Simulation summary

Q: What does DFT-r2SCAN give for Al₄ZnPd₃Ca₂ [P-4m2, No. 115]?
A: The energy above hull is 75 meV/atom, the cohesive energy is 3.90 eV/atom, the states at Fermi level is 0.48 per eV per atom, the unenhanced Sommerfeld coefficient is 11.3 mJ/(mol K²) and the density is 5.00 g/cm³.

Q: What does DFT-r2SCAN give for RuCu₂Ba₂O₆ [C2/m, No. 12]?
A: The energy above hull is 87 meV/atom, the cohesive energy is 4.89 eV/atom, the states at Fermi level is 0.37 per eV per atom, the unenhanced Sommerfeld coefficient is 9.6 mJ/(mol K²) and the density is 6.39 g/cm³.

Q: What does DFT-r2SCAN give for SnCu₂P₂ [P-3m1, No. 164]?
A: The energy above hull is 115 meV/atom, the cohesive energy is 3.57 eV/atom, the states at Fermi level is 0.42 per eV per atom, the unenhanced Sommerfeld coefficient is 4.95 mJ/(mol K²), the density is 6.09 g/cm³ and the formation energy with spin-orbit coupling is -0.004 eV/atom.

Task: estimate the DFT-r2SCAN result for Sn₄Rh₄Ba₃ [I-43m, No. 217].
Answer: energy above hull 3 meV/atom, cohesive energy 4.39 eV/atom, states at Fermi level 0.51 per eV per atom, unenhanced Sommerfeld coefficient 13.3 mJ/(mol K²), density 7.65 g/cm³ and formation energy with spin-orbit coupling -0.667 eV/atom

Q: What does DFT-r2SCAN give for ordered YPt₂Ge₀.₅Si₁.₅ [P-4m2, No. 115]?
A: The energy above hull is 8 meV/atom, the cohesive energy is 5.99 eV/atom, the states at Fermi level is 0.43 per eV per atom, the unenhanced Sommerfeld coefficient is 5.10 mJ/(mol K²), the density is 10.6 g/cm³ and the formation energy with spin-orbit coupling is -1.092 eV/atom.

Q: What does r2SCAN+rVV10 give for RhAu2Bi8 [C2/m]?
A: The energy above hull is 108 meV/atom, the cohesive energy is 3.03 eV/atom, the states at Fermi level is 0.47 per eV per atom, the unenhanced Sommerfeld coefficient is 12.1 mJ/(mol K²), the density is 11.41 g/cm³ and the formation energy with spin-orbit coupling is 0.076 eV/atom.

Task: estimate the DFT-r2SCAN result for Zn₁₀AgSc [Pmmm, No. 47].
Answer: energy above hull 80 meV/atom, cohesive energy 1.90 eV/atom, states at Fermi level 0.33 per eV per atom, unenhanced Sommerfeld coefficient 9.5 mJ/(mol K²) and density 7.14 g/cm³

Q: What does DFT-r2SCAN give for IrRhMnTi [F-43m, No. 216]?
A: The energy above hull is 0.0 meV/atom, the cohesive energy is 5.90 eV/atom, the states at Fermi level is 0.21 per eV per atom, the unenhanced Sommerfeld coefficient is 1.96 mJ/(mol K²), the density is 11.46 g/cm³ and the formation energy with spin-orbit coupling is -0.771 eV/atom.

Q: What does DFT-r2SCAN give for SnAg₂La₂ [P4/mbm, No. 127]?
A: The energy above hull is 87 meV/atom, the cohesive energy is 3.86 eV/atom, the states at Fermi level is 0.60 per eV per atom, the unenhanced Sommerfeld coefficient is 7.10 mJ/(mol K²), the density is 7.55 g/cm³ and the formation energy with spin-orbit coupling is -0.493 eV/atom.

Task: estimate the DFT-r2SCAN result for Al₃Ga₂Ba₄ [C2/m, No. 12].
Answer: energy above hull 93 meV/atom, cohesive energy 3.04 eV/atom, states at Fermi level 0.73 per eV per atom, unenhanced Sommerfeld coefficient 15.48 mJ/(mol K²) and density 4.36 g/cm³

Q: What does DFT-r2SCAN give for L21 Rh₂MnTi?
A: The energy above hull is 0.0 meV/atom, the cohesive energy is 5.46 eV/atom, the states at Fermi level is 0.29 per eV per atom, the unenhanced Sommerfeld coefficient is 2.72 mJ/(mol K²) and the density is 8.94 g/cm³.

Q: What does DFT-r2SCAN give for ErAs [Fm-3m, No. 225]?
A: The energy above hull is 0.0 meV/atom, the states at Fermi level is 0.08 per eV per atom, the unenhanced Sommerfeld coefficient is 0.38 mJ/(mol K²) and the density is 8.48 g/cm³.